Calculated properties

According to DFT (r2SCAN), TmMo6Se8 (R-3) has a shear modulus of 38.5 GPa, a Young's modulus of 99.9 GPa, a Poisson ratio of 0.30, a density of 7.47 g/cm³, a hydrostatic bulk modulus of 77.9 GPa and a universal anisotropy index of 1.4. At the r²SCAN+rVV10 level, Tl2MgSnSe4 (No. 121) shows a shear modulus of 15.8 GPa, a Young's modulus of 40.6 GPa, a Poisson ratio of 0.28, a density of 6.54 g/cm³, a hydrostatic bulk modulus of 30.7 GPa and a universal anisotropy index of 0.43. At the r²SCAN+rVV10 level, Ba3LaY2Te6 (No. 12) shows a shear modulus of 25.7 GPa, a Young's modulus of 65.3 GPa, a Poisson ratio of 0.27, a density of 5.79 g/cm³, a hydrostatic bulk modulus of 47.0 GPa and a universal anisotropy index of 2.4. According to r²SCAN+rVV10, Y2Se3 (No. 70) has a shear modulus of 29.1 GPa, a Young's modulus of 72.2 GPa, a Poisson ratio of 0.24, a density of 4.82 g/cm³, a hydrostatic bulk modulus of 45.8 GPa and a universal anisotropy index of 0.33. As measured, it has a density of 5.13 g/cm³. At the r²SCAN+rVV10 level, Sc3In2Se6 (No. 12) shows a shear modulus of 29 GPa and a Young's modulus of 72 GPa. At the DFT (r2SCAN) level, MoGaAl4 (No. 182) shows a shear modulus of 102 GPa, a Young's modulus of 243 GPa, a Poisson ratio of 0.19, a density of 5.00 g/cm³, a hydrostatic bulk modulus of 131 GPa and a universal anisotropy index of 0.04. According to DFT (r2SCAN), Ru4CuGa5 (No. 123) has a shear modulus of 86.9 GPa, a Young's modulus of 227 GPa, a Poisson ratio of 0.31, a density of 10.1 g/cm³, a hydrostatic bulk modulus of 198 GPa and a universal anisotropy index of 0.10. According to r²SCAN+rVV10, Ba2Sr5Sb3O2 (No. 139) has a shear modulus of 24.6 GPa, a Young's modulus of 62.0 GPa, a Poisson ratio of 0.26, a density of 5.09 g/cm³, a hydrostatic bulk modulus of 42.6 GPa and a universal anisotropy index of 0.40.